{"formula": "Cu2NiCo", "sg": "P4/mmm, #123", "xc": "r2SCAN meta-GGA", "density of electronic states g(E) within roughly 0.2 eV on either side of the Fermi level [states/eV per atom]": 0.802, "mean Fermi velocity ⟨vF⟩ [10⁵ m/s]": 2.877, "spin polarization near EF [%]": -67.89, "highest spin moment of any atom [μ_B]": 2.080}
{"formula": "MgLuPd4In2", "sg": "R-3m", "case": "+0.75% uniaxial strain along [0001]", "xc": "v2-sregTM", "density of electronic states g(E) within roughly 0.2 eV on either side of the Fermi level [states/eV per atom]": 0.373}